Simulation summary

NpCuCsS₃ (Cmcm) was studied in r2SCAN+rVV10, where its C_v(50 K) equals 51.0 J/(mol K), its C_v(100 K) equals 94.2 J/(mol K), its C_v(200 K) equals 129.6 J/(mol K), its C_v(298 K) equals 139.8 J/(mol K), its C_v(600 K) equals 147.0 J/(mol K) and its C_v(1000 K) equals 148.8 J/(mol K).
K2La(NO3)5·2H2O (Fdd2) was studied in r2SCAN meta-GGA, where its C_v(50 K) equals 130 J/(mol K), its C_v(100 K) equals 261 J/(mol K), its C_v(200 K) equals 368 J/(mol K), its C_v(298 K) equals 438 J/(mol K), its C_v(600 K) equals 571 J/(mol K) and its C_v(1000 K) equals 641 J/(mol K).
Within r2SCAN+rVV10, Sr4AsPBr2 (P2/m) is found to have a C_v(50 K) of 91.2 J/(mol K), a C_v(100 K) of 153.6 J/(mol K), a C_v(200 K) of 185.6 J/(mol K), a C_v(298 K) of 192.8 J/(mol K), a C_v(600 K) of 197.6 J/(mol K) and a C_v(1000 K) of 199.2 J/(mol K).
Within r2SCAN+rVV10, CaSrBa₂Se₄ (P2/m) is found to have a C_v(50 K) of 90.4 J/(mol K), a C_v(100 K) of 157.6 J/(mol K), a C_v(200 K) of 187.2 J/(mol K), a C_v(298 K) of 193.6 J/(mol K), a C_v(600 K) of 198.4 J/(mol K) and a C_v(1000 K) of 199.2 J/(mol K).
Within r2SCAN meta-GGA, InNi₂La₂ (P4/mbm) is found to have a C_v(50 K) of 73.0 J/(mol K), a C_v(100 K) of 107.5 J/(mol K), a C_v(200 K) of 120.0 J/(mol K), a C_v(298 K) of 122.5 J/(mol K), a C_v(600 K) of 124.0 J/(mol K) and a C_v(1000 K) of 124.5 J/(mol K).
Fe4OF6 (P42/nmc) was studied in r2SCAN+U, where its C_v(50 K) equals 40 J/(mol K), its C_v(100 K) equals 117 J/(mol K), its C_v(200 K) equals 204 J/(mol K), its C_v(298 K) equals 236 J/(mol K), its C_v(600 K) equals 264 J/(mol K) and its C_v(1000 K) equals 271 J/(mol K).
K3Ca2UO6 (C2/m) was studied in r2SCAN+U, where its C_v(50 K) equals 46 J/(mol K), its C_v(100 K) equals 126 J/(mol K), its C_v(200 K) equals 221 J/(mol K), its C_v(298 K) equals 257 J/(mol K), its C_v(600 K) equals 288 J/(mol K) and its C_v(1000 K) equals 295 J/(mol K).
Within r2SCAN meta-GGA, Al₂Cs₂As₂O₇ (Imm2) is found to have a C_v(50 K) of 79 J/(mol K), a C_v(100 K) of 133 J/(mol K), a C_v(200 K) of 200 J/(mol K), a C_v(298 K) of 243 J/(mol K), a C_v(600 K) of 296 J/(mol K) and a C_v(1000 K) of 313 J/(mol K).
GaInCu₂S₄ (I4̄2m) was studied in r2SCAN meta-GGA, where its C_v(50 K) equals 55.2 J/(mol K), its C_v(100 K) equals 108.0 J/(mol K), its C_v(200 K) equals 162.4 J/(mol K), its C_v(298 K) equals 180.8 J/(mol K), its C_v(600 K) equals 194.4 J/(mol K) and its C_v(1000 K) equals 197.6 J/(mol K).
Zn₂SrAs₂ (P3̄m1) was studied in r2SCAN meta-GGA, where its C_v(50 K) equals 45.5 J/(mol K), its C_v(100 K) equals 90.0 J/(mol K), its C_v(200 K) equals 114.0 J/(mol K), its C_v(298 K) equals 119.5 J/(mol K), its C_v(600 K) equals 123.5 J/(mol K) and its C_v(1000 K) equals 124.5 J/(mol K).
Within r2SCAN+U, CrYSeO₆ (P3̄1c) is found to have a C_v(50 K) of 16.2 J/(mol K), a C_v(100 K) of 52.2 J/(mol K), a C_v(200 K) of 117.9 J/(mol K), a C_v(298 K) of 159.3 J/(mol K), a C_v(600 K) of 204.3 J/(mol K) and a C_v(1000 K) of 216.9 J/(mol K).
HoRbO₂ (R3̄m) was studied in r2SCAN meta-GGA, where its C_v(50 K) equals 23.6 J/(mol K), its C_v(100 K) equals 48.0 J/(mol K), its C_v(200 K) equals 76.0 J/(mol K), its C_v(298 K) equals 86.8 J/(mol K), its C_v(600 K) equals 96.4 J/(mol K) and its C_v(1000 K) equals 98.4 J/(mol K).
NiZnMgF₆ (P3̄1c) was studied in r2SCAN+U, where its C_v(50 K) equals 22.5 J/(mol K), its C_v(100 K) equals 77.4 J/(mol K), its C_v(200 K) equals 154.8 J/(mol K), its C_v(298 K) equals 187.2 J/(mol K), its C_v(600 K) equals 214.2 J/(mol K) and its C_v(1000 K) equals 220.5 J/(mol K).
Within r2SCAN+rVV10, C₁₀H₈MnO₆ (C2/c) is found to have a C_v(50 K) of 55 J/(mol K), a C_v(100 K) of 115 J/(mol K), a C_v(200 K) of 198 J/(mol K), a C_v(298 K) of 262 J/(mol K), a C_v(600 K) of 408 J/(mol K) and a C_v(1000 K) of 503 J/(mol K).
Within r2SCAN meta-GGA, hambergite (Be₂BO₄H) is found to have a C_v(50 K) of 5.6 J/(mol K), a C_v(100 K) of 22.4 J/(mol K), a C_v(200 K) of 61.6 J/(mol K), a C_v(298 K) of 96.0 J/(mol K), a C_v(600 K) of 152.0 J/(mol K) and a C_v(1000 K) of 176.0 J/(mol K).
Experiment gives TiCl3 (phase not stated) a heat capacity of 97.2 J/(mol K) (298 K). Within r2SCAN+U+rVV10, TiCl₃ (C2/c) is found to have a C_v(50 K) of 25.2 J/(mol K), a C_v(100 K) of 55.2 J/(mol K), a C_v(200 K) of 82.4 J/(mol K), a C_v(298 K) of 91.2 J/(mol K), a C_v(600 K) of 97.6 J/(mol K) and a C_v(1000 K) of 98.8 J/(mol K).
Within r2SCAN+U, Mn₂ZnMgO₆ (R3) is found to have a C_v(50 K) of 14 J/(mol K), a C_v(100 K) of 53 J/(mol K), a C_v(200 K) of 132 J/(mol K), a C_v(298 K) of 179 J/(mol K), a C_v(600 K) of 228 J/(mol K) and a C_v(1000 K) of 241 J/(mol K).
Cd2P3I (C2/c) was studied in r2SCAN meta-GGA, where its C_v(50 K) equals 55.8 J/(mol K), its C_v(100 K) equals 89.4 J/(mol K), its C_v(200 K) equals 122.4 J/(mol K), its C_v(298 K) equals 135.0 J/(mol K), its C_v(600 K) equals 145.8 J/(mol K) and its C_v(1000 K) equals 148.2 J/(mol K).
Experiment gives ScN (Fm-3m) a heat capacity of 37 J/(mol K). B1 ScN was studied in r2SCAN meta-GGA, where its C_v(50 K) equals 1.6 J/(mol K), its C_v(100 K) equals 10.2 J/(mol K), its C_v(200 K) equals 28.2 J/(mol K), its C_v(298 K) equals 37.4 J/(mol K), its C_v(600 K) equals 46.2 J/(mol K) and its C_v(1000 K) equals 48.6 J/(mol K).
Within r2SCAN meta-GGA, half-Heusler CdLiAs is found to have a C_v(50 K) of 23.1 J/(mol K), a C_v(100 K) of 46.5 J/(mol K), a C_v(200 K) of 64.8 J/(mol K), a C_v(298 K) of 69.9 J/(mol K), a C_v(600 K) of 73.5 J/(mol K) and a C_v(1000 K) of 74.4 J/(mol K).
Within r2SCAN meta-GGA, ZnCu₂SiTe₂Se₂ (Fmm2) is found to have a C_v(50 K) of 72.8 J/(mol K), a C_v(100 K) of 133.6 J/(mol K), a C_v(200 K) of 176.0 J/(mol K), a C_v(298 K) of 188.0 J/(mol K), a C_v(600 K) of 196.8 J/(mol K) and a C_v(1000 K) of 198.4 J/(mol K).
K₃B₆O₁₀Br (R3m) was studied in r2SCAN meta-GGA, where its C_v(50 K) equals 66 J/(mol K), its C_v(100 K) equals 134 J/(mol K), its C_v(200 K) equals 222 J/(mol K), its C_v(298 K) equals 290 J/(mol K), its C_v(600 K) equals 408 J/(mol K) and its C_v(1000 K) equals 460 J/(mol K).
Th₂N₂Se (P3̄m1) was studied in r2SCAN meta-GGA, where its C_v(50 K) equals 30.5 J/(mol K), its C_v(100 K) equals 62.5 J/(mol K), its C_v(200 K) equals 93.5 J/(mol K), its C_v(298 K) equals 107.0 J/(mol K), its C_v(600 K) equals 119.5 J/(mol K) and its C_v(1000 K) equals 123.0 J/(mol K).
Within r2SCAN+U+rVV10, CrSiF6·4H2O (P21/c) is found to have a C_v(50 K) of 52 J/(mol K), a C_v(100 K) of 118 J/(mol K), a C_v(200 K) of 220 J/(mol K), a C_v(298 K) of 286 J/(mol K), a C_v(600 K) of 372 J/(mol K) and a C_v(1000 K) of 416 J/(mol K).
VCr₂S₄ (Cm) was studied in r2SCAN meta-GGA, where its C_v(50 K) equals 19.6 J/(mol K), its C_v(100 K) equals 72.1 J/(mol K), its C_v(200 K) equals 133.0 J/(mol K), its C_v(298 K) equals 153.3 J/(mol K), its C_v(600 K) equals 168.7 J/(mol K) and its C_v(1000 K) equals 172.2 J/(mol K).
Zn₄Tm₈Ba₅O₂₁ (I4/m) was studied in r2SCAN meta-GGA, where its C_v(50 K) equals 167 J/(mol K), its C_v(100 K) equals 399 J/(mol K), its C_v(200 K) equals 676 J/(mol K), its C_v(298 K) equals 798 J/(mol K), its C_v(600 K) equals 904 J/(mol K) and its C_v(1000 K) equals 931 J/(mol K).
Within r2SCAN+U, Sm₂CoS₂O₁₄Te₂ (P1̄) is found to have a C_v(50 K) of 80 J/(mol K), a C_v(100 K) of 181 J/(mol K), a C_v(200 K) of 300 J/(mol K), a C_v(298 K) of 372 J/(mol K), a C_v(600 K) of 466 J/(mol K) and a C_v(1000 K) of 500 J/(mol K).
InPd₂Zr₂Sb (I4̄2d) was studied in r2SCAN meta-GGA, where its C_v(50 K) equals 45.0 J/(mol K), its C_v(100 K) equals 102.0 J/(mol K), its C_v(200 K) equals 135.0 J/(mol K), its C_v(298 K) equals 142.8 J/(mol K), its C_v(600 K) equals 148.2 J/(mol K) and its C_v(1000 K) equals 148.8 J/(mol K).
In experiments on ZrCaO3 (Pnma), the heat capacity is 99.55 J/(mol K) (296.1 K). Within r2SCAN meta-GGA, ZrCaO₃ (Cmcm) is found to have a C_v(50 K) of 11.5 J/(mol K), a C_v(100 K) of 37.5 J/(mol K), a C_v(200 K) of 79.0 J/(mol K), a C_v(298 K) of 99.0 J/(mol K), a C_v(600 K) of 117.0 J/(mol K) and a C_v(1000 K) of 122.0 J/(mol K).
GeSi₂Se₆ (C2/c) was studied in r2SCAN+rVV10, where its C_v(50 K) equals 78.3 J/(mol K), its C_v(100 K) equals 133.2 J/(mol K), its C_v(200 K) equals 184.5 J/(mol K), its C_v(298 K) equals 203.4 J/(mol K), its C_v(600 K) equals 218.7 J/(mol K) and its C_v(1000 K) equals 222.3 J/(mol K).
CuHg2InS4 (Pmn21) was studied in r2SCAN meta-GGA, where its C_v(50 K) equals 75.2 J/(mol K), its C_v(100 K) equals 124.8 J/(mol K), its C_v(200 K) equals 171.2 J/(mol K), its C_v(298 K) equals 185.6 J/(mol K), its C_v(600 K) equals 196.0 J/(mol K) and its C_v(1000 K) equals 198.4 J/(mol K).
Ag2Ga2Te3Se (C2) was studied in r2SCAN+rVV10, where its C_v(50 K) equals 92.8 J/(mol K), its C_v(100 K) equals 150.4 J/(mol K), its C_v(200 K) equals 184.0 J/(mol K), its C_v(298 K) equals 192.0 J/(mol K), its C_v(600 K) equals 197.6 J/(mol K) and its C_v(1000 K) equals 199.2 J/(mol K).